- Y2VMoSi2C (space group Cm): r2SCAN meta-GGA avg. Bader charge (Y) 1.71 e, avg. Bader charge (V) 0.92 e, avg. Bader charge (Mo) 0.07 e, avg. Bader charge (Si) -1.27 e, avg. Bader charge (C) -1.86 e
- Eu2H3I (space group P-3m1): r2SCAN meta-GGA avg. Bader charge (Eu) 1.42 e, avg. Bader charge (H) -0.69 e, avg. Bader charge (I) -0.76 e
- YMg<sub>2</sub>Au<sub>4</sub>In (space group R-3m): r2SCAN meta-GGA avg. Bader charge (Y) 1.83 e, avg. Bader charge (Mg) 1.59 e, avg. Bader charge (Au) -1.39 e, avg. Bader charge (In) 0.56 e
- C13H15F3N2OS (space group P21): r2SCAN+rVV10 avg. Bader charge (C) 0.23 e, avg. Bader charge (H) 0.07 e, avg. Bader charge (O) -1.34 e, avg. Bader charge (N) -1.23 e, avg. Bader charge (S) 1.67 e, avg. Bader charge (F) -0.68 e
- Zr5SiSb2 (space group I4/mcm): r2SCAN meta-GGA avg. Bader charge (Zr) 1.02 e, avg. Bader charge (Si) -1.70 e, avg. Bader charge (Sb) -1.71 e
- Ba<sub>8</sub>Ga<sub>2</sub>Sn (space group C2/m): r2SCAN meta-GGA avg. Bader charge (Ba) 0.85 e, avg. Bader charge (Ga) -2.22 e, avg. Bader charge (Sn) -2.37 e
- Ta<sub>3</sub>RuN (space group Cmcm): r2SCAN meta-GGA avg. Bader charge (Ta) 1.20 e, avg. Bader charge (Ru) -1.69 e, avg. Bader charge (N) -1.90 e
- In<sub>5</sub>Ga<sub>2</sub> (space group P-1): r2SCAN meta-GGA avg. Bader charge (In) 0.11 e, avg. Bader charge (Ga) -0.27 e
- C<sub>13</sub>H<sub>17</sub>BrClNO<sub>2</sub> (space group P2<sub>1</sub>): r2SCAN+rVV10 avg. Bader charge (C) 0.24 e, avg. Bader charge (H) 0.05 e, avg. Bader charge (O) -1.07 e, avg. Bader charge (N) -1.30 e, avg. Bader charge (Br) -0.18 e, avg. Bader charge (Cl) -0.32 e
- CsLiRhF<sub>6</sub> (space group P312): r2SCAN meta-GGA avg. Bader charge (Cs) 0.96 e, avg. Bader charge (Li) 0.92 e, avg. Bader charge (Rh) 2.01 e, avg. Bader charge (F) -0.65 e
- Mg<sub>4</sub>RhGa (space group I4/mcm): r2SCAN meta-GGA avg. Bader charge (Mg) 1.35 e, avg. Bader charge (Rh) -3.44 e, avg. Bader charge (Ga) -1.95 e
- Ca2Pd2Zn (space group C2/c): r2SCAN meta-GGA avg. Bader charge (Ca) 1.35 e, avg. Bader charge (Pd) -1.23 e, avg. Bader charge (Zn) -0.23 e
- YSc<sub>3</sub>Fe<sub>8</sub> (space group R3m): r2SCAN meta-GGA avg. Bader charge (Y) 1.41 e, avg. Bader charge (Sc) 1.41 e, avg. Bader charge (Fe) -0.71 e
- SbS<sub>24</sub>I<sub>3</sub> (space group R3m): r2SCAN+rVV10 avg. Bader charge (Sb) 0.99 e, avg. Bader charge (S) 0.00 e, avg. Bader charge (I) -0.31 e
- C9H11BO4 (space group P-1): r2SCAN+rVV10 avg. Bader charge (C) 0.19 e, avg. Bader charge (H) 0.11 e, avg. Bader charge (B) 2.29 e, avg. Bader charge (O) -1.28 e
- Rb<sub>2</sub>U(PO<sub>4</sub>)<sub>2</sub> (space group P-3): r2SCAN+U avg. Bader charge (Rb) 0.90 e, avg. Bader charge (U) 2.79 e, avg. Bader charge (P) 3.87 e, avg. Bader charge (O) -1.54 e
- CoCr(PO4)2 (space group P21/m): r2SCAN+U avg. Bader charge (Co) 1.83 e, avg. Bader charge (Cr) 1.98 e, avg. Bader charge (P) 3.87 e, avg. Bader charge (O) -1.44 e
- Sc<sub>3</sub>Pd<sub>12</sub>Al (space group P4/mmm): r2SCAN meta-GGA avg. Bader charge (Sc) 1.66 e, avg. Bader charge (Pd) -0.56 e, avg. Bader charge (Al) 1.69 e
- Ba<sub>4</sub>SrCa<sub>8</sub> (space group R-3m): r2SCAN meta-GGA avg. Bader charge (Ba) 0.53 e, avg. Bader charge (Sr) 0.88 e, avg. Bader charge (Ca) -0.36 e
- Eu3Ge5 (space group Cmcm): r2SCAN meta-GGA avg. Bader charge (Eu) 1.26 e, avg. Bader charge (Ge) -0.76 e
- Sc<sub>2</sub>In<sub>2</sub>S (space group R-3m): r2SCAN meta-GGA avg. Bader charge (Sc) 1.47 e, avg. Bader charge (In) -0.62 e, avg. Bader charge (S) -1.71 e
- RbAc<sub>2</sub>AlS<sub>5</sub> (space group I4/mcm): r2SCAN+rVV10 avg. Bader charge (Rb) 0.82 e, avg. Bader charge (Al) 2.36 e, avg. Bader charge (Ac) 2.08 e, avg. Bader charge (S) -1.47 e
- Na<sub>2</sub>HPO<sub>4</sub> (space group P2<sub>1</sub>/c): r2SCAN meta-GGA avg. Bader charge (Na) 0.89 e, avg. Bader charge (H) 0.65 e, avg. Bader charge (P) 3.85 e, avg. Bader charge (O) -1.57 e
- La<sub>3</sub>NiGa (space group C2/m): r2SCAN meta-GGA avg. Bader charge (La) 0.93 e, avg. Bader charge (Ni) -1.43 e, avg. Bader charge (Ga) -1.35 e